First-principles data

zircon (ZrSiO₄), 600 K
functional: r2SCAN meta-GGA
percentage ratio of third-order to harmonic forces under classical thermal sampling: 17
four-phonon scattering as a percentage of all scattering of heat-carrying phonons: 8
coherences' conductivity κ_C as a percentage of total lattice thermal conductivity: 6

AsCa₂MgSb in Cmc2₁, 600 K
functional: r2SCAN+rVV10
percentage ratio of third-order to harmonic forces under classical thermal sampling: 26
four-phonon scattering as a percentage of all scattering of heat-carrying phonons: 8
coherences' conductivity κ_C as a percentage of total lattice thermal conductivity: 10

beta-strontium monouranate, 300 K
functional: r2SCAN meta-GGA
percentage ratio of third-order to harmonic forces under classical thermal sampling: 15
four-phonon scattering as a percentage of all scattering of heat-carrying phonons: 16
coherences' conductivity κ_C as a percentage of total lattice thermal conductivity: 22

CrF₆Ni in R3̄, 600 K
functional: r2SCAN+U
percentage ratio of third-order to harmonic forces under classical thermal sampling: 26
four-phonon scattering as a percentage of all scattering of heat-carrying phonons: 17
coherences' conductivity κ_C as a percentage of total lattice thermal conductivity: 15

Ge₂MnSe₄ in R3̄m, 600 K
functional: r2SCAN+rVV10
percentage ratio of third-order to harmonic forces under classical thermal sampling: 29
four-phonon scattering as a percentage of all scattering of heat-carrying phonons: 18
coherences' conductivity κ_C as a percentage of total lattice thermal conductivity: 8

double perovskite Ba₂CaO₆Te, 300 K
functional: r2SCAN meta-GGA
percentage ratio of third-order to harmonic forces under classical thermal sampling: 14
four-phonon scattering as a percentage of all scattering of heat-carrying phonons: 32
coherences' conductivity κ_C as a percentage of total lattice thermal conductivity: 7

PRhTe in Pbca, 600 K
functional: r2SCAN meta-GGA
percentage ratio of third-order to harmonic forces under classical thermal sampling: 17
four-phonon scattering as a percentage of all scattering of heat-carrying phonons: 6
coherences' conductivity κ_C as a percentage of total lattice thermal conductivity: 2

O₅SiV₂ in Fddd, 300 K
functional: r2SCAN+U
percentage ratio of third-order to harmonic forces under classical thermal sampling: 14
four-phonon scattering as a percentage of all scattering of heat-carrying phonons: 7
coherences' conductivity κ_C as a percentage of total lattice thermal conductivity: 7

lithium manganese hydroxysulfate in P2₁/c, 300 K
functional: r2SCAN+U
percentage ratio of third-order to harmonic forces under classical thermal sampling: 16

Cs₃F₉Ga₂ in P6₃/mmc, 300 K
functional: r2SCAN meta-GGA
percentage ratio of third-order to harmonic forces under classical thermal sampling: 22
four-phonon scattering as a percentage of all scattering of heat-carrying phonons: 16
coherences' conductivity κ_C as a percentage of total lattice thermal conductivity: 26

La₂O₆W in P2₁2₁2₁, 300 K
functional: r2SCAN meta-GGA
percentage ratio of third-order to harmonic forces under classical thermal sampling: 15
four-phonon scattering as a percentage of all scattering of heat-carrying phonons: 6
coherences' conductivity κ_C as a percentage of total lattice thermal conductivity: 16

MgFe2O4 in Fd-3m, at 600 K
functional: r2SCAN+U
percentage ratio of third-order to harmonic forces under classical thermal sampling: 23
four-phonon scattering as a percentage of all scattering of heat-carrying phonons: 10
coherences' conductivity κ_C as a percentage of total lattice thermal conductivity: 9